Computed values

LaCr4Am3O12 (space group Pm) was studied in HSE06, where its highest Am on-site moment magnitude within atom-centered spheres equals 5.47 Bohr magnetons and its highest Cr on-site moment magnitude within atom-centered spheres equals 2.40 Bohr magnetons.